compound & symmetry & functional & density [g/cm³] & energy above competing phases [meV/atom] & cohesive energy [eV/atom] \\
\hline
CdTl$_{2}$SnPo$_{4}$ & I$\bar{4}$2m & r2SCAN+rVV10 & 8.93 & -23 & 2.66 \\